Computed values

Ag8CuNi (Cmmm)
functional: EAM (force field)
volume of the unit cell: 323.8 Å³
number of atoms in the cell: 20

tetragonal CuHgAl4 (P4/mmm, no. 123)
functional: HSE
cell volume: 107.8 Å³
number of atoms in the cell: 6
volume per atom: 17.96 Å³

cubic Ra2ZrTiO6 (Fm-3m, no. 225)
functional: r²SCAN
unit cell volume (40 atoms): 568.8 Å³

triclinic C16H8F4I2N2O2 (P-1, no. 2)
functional: rVV10
volume of the unit cell: 424.2 Å³
number of atoms in the cell: 34

C15 HfNi2 (Fd-3m)
functional: PET-OMat-S (machine-learned potential)
unit-cell volume: 328.9 Å³
number of formula units Z: 8
volume per atom: 13.70 Å³

MgPb2SnS4 (C2/m)
functional: LDA
volume of the conventional unit cell (16 atoms): 360.2 Å³
volume per atom: 22.51 Å³

Y3Sb (Pm-3m)
functional: GGA-PBE
unit cell volume: 111.0 Å³
number of atoms in the cell: 4

rhombohedral Ge3SiC6 (R3m, no. 160)
functional: rev-vdW-DF2
unit cell volume (hexagonal axes, 30 atoms): 326.6 Å³

orthorhombic Zn2Cd3SSe4 (Imm2, no. 44)
functional: PET-MAD-S 1.6 (machine-learned potential)
cell volume: 511.1 Å³
number of formula units Z: 2

rhombohedral Sn2CGe (R3m, no. 160)
functional: GGA-PBE
unit cell volume (hexagonal axes): 557.0 Å³
number of atoms in the cell: 24

orthorhombic lanthanum(III) oxide (Pbcn, no. 60)
functional: HSE
conventional cell volume: 342.5 Å³
number of atoms in the cell: 20
volume per atom: 17.13 Å³

tetragonal YIn2GaN4 (P-42m, no. 111)
functional: PET-OMat-S (machine-learned potential)
cell volume V (8 atoms): 123.9 Å³